Calculated properties

We ran PBEsol on the neutral Ti vacancy (site 4 of 4) in Ge6HfTi9 (P312, No. 149) (32-atom cell, from the pure elements) and found that its formation energy is 2.49 eV.